Calculated properties

compound, space group, system, theory, remark, result
IrF3, R-3c, interstitial Cu, r2SCAN with HSE06 band edges, -, zero phonon line (hole capture at charge 0) 1.92 eV; relaxation energy (hole capture at charge 0) 1.20 eV; emission peak if radiative (hole capture at charge 0) 0.72 eV; emission width at 300 K (hole capture at charge 0) 0.60 eV
Sc2Si2Se, P-6m2, -, r²SCAN, -, volume 18.7 Å³ per atom
monoclinic Sr2Hf3O8, "C2/m, no. 12", -, r2SCAN+D3(BJ)-ATM, doubtful, mean electron mass 1.36 electron masses
tetragonal Sc2Pt2Au, "P4/mbm, no. 127", -, r²SCAN, -, interband ε2 (0.5 eV) 88; interband ε2 (0.75 eV) 47; interband ε2 (1 eV) 32; interband ε2 (1.25 eV) 30; interband ε2 (1.5 eV) 18; interband ε2 (2 eV) 15
tetragonal Hf2Si, "I4/mcm, no. 140", -, BEEF-vdW, -, bulk modulus 146 GPa
rhombohedral BaSr2Pd9, "R-3m, no. 166", -, r²SCAN, -, field gradient Vzz (Ba) 10.5 ×10²¹ V/m²; field gradient's asymmetry (Ba) 0.00; quadrupole coupling size (Ba) 60.2 MHz; highest NQR line (Ba) 30.1 MHz; field gradient Vzz (Sr) 1.38 ×10²¹ V/m²; field gradient's asymmetry (Sr) 0.00
orthorhombic GaAsO4, "C2221, no. 20", -, r²SCAN, -, "rms displacement at 298 K (O, a) 0.135 Å; rms displacement at 298 K (O, b) 0.135 Å; rms displacement at 298 K (O, c) 0.116 Å"
tetragonal Mg5In4, "I4/mmm, no. 139", -, r²SCAN, -, states at the Fermi level 0.39 per eV per atom